DFT results

- BaLa₂Ni (space group R3m): DFT (PBEsol) lowest optical phonon frequency at Γ (imaginary shown as negative) 28.92 cm⁻¹
- Pb₂SnBr₆ (space group R3̄m), external pressure of 1 GPa: DFT (LDA) lowest optical phonon frequency at Γ (imaginary shown as negative) 21.15 cm⁻¹